Q: What does r2SCAN with spin–orbit coupling give for monoclinic O6PdRhSr2 in C2/m, No. 12?
A: The magnetocrystalline anisotropy constant is 1.19 MJ/m³ and the magneto-crystalline anisotropy energy E_MCA is 0.91 meV per magnetic atom.

Task: estimate the r2SCAN result for orthorhombic CuGeNO in Pmc2_1, No. 26 (at 300 kelvin).
Answer: 50% thermal conductivity accumulation frequency at 100 nm grain size 98 cm⁻¹ and 90% thermal conductivity accumulation frequency at 100 nm grain size 251 cm⁻¹